DFT results

1. IrRhCaP2 (#154): r²SCAN bulk elastic modulus 142 GPa
2. CoMnO2 (Pmn21): r²SCAN bulk elastic modulus 84 GPa
3. CrUO4 (Pbcn): r²SCAN+U bulk elastic modulus 194 GPa
4. PdSr4 (#221): r²SCAN bulk elastic modulus 20 GPa